Simulation summary

Q: What does GGA-PBEsol give for As<sub>S</sub> in Ag<sub>3</sub>SBr (R3, #146) (1/7 substitution)?
A: The substitution energy is 1.3 eV.

Q: What does r2SCAN+rVV10 give for TlGaAs<sub>2</sub> (Pmc2<sub>1</sub>, #26)?
A: The formation energy per atom is -0.1 eV atom⁻¹.

Q: What does r²SCAN give for TaNiIr (Imm2, #44)?
A: The bulk modulus B<sub>0</sub> is 269 GPa.

Q: What does r2SCAN+rVV10 give for Li<sub>2</sub>ZnSiTe<sub>4</sub> (I-42m, #121)?
A: The static dielectric constant ε<sub>0</sub> is 9.